Ta₂Ru₃Pd₃ (Pmmm, No. 47) | DFT (r2SCAN) | ΔEf -0.3 eV per atom
BaPb2Ag3O6 (C2/m) | hybrid DFT (HSE06) (remark: doubtful: it includes the strain energy of another functional's geometry) | ΔEf -0.7 eV per atom
Sr₂Bi₂W₃SiO₁₆ (P4̄, No. 81) | r²SCAN+rVV10 | ΔEf -2.5 eV per atom
PbMgSeTe (Pmn2₁, No. 31) | SCAN | ΔEf -0.8 eV per atom
BaCa3Se4 (I4/mmm) | PET-OMAD-S (machine-learned potential) | ΔEf -2.0 eV per atom
Li₉Mn₁₀O₂₀ (P1, No. 1) | r²SCAN+U | ΔEf -2.1 eV per atom
CdZrF6 (Fm-3m) | DFT (r2SCAN) | ΔEf -3.4 eV per atom
Ba₃Ti₄Ta₄O₂₁ (C2/c, No. 15) | DFT (r2SCAN) | ΔEf -3.3 eV per atom
C34H20 (C2) | r²SCAN+rVV10 | ΔEf 0.2 eV per atom
dicopper tin trisulfide (Imm2, No. 44) | DFT (r2SCAN) | ΔEf -0.4 eV per atom; vs measured: Cu2SnS3 (phase not stated): formation enthalpy -242.6 kJ/mol (298 K, EMF)
IrSeF (P3m1, No. 156) | r²SCAN+D3(BJ) | ΔEf -0.9 eV per atom
Ba2AmRuO6 (Fm-3m) | DFT (r2SCAN) | ΔEf -2.6 eV per atom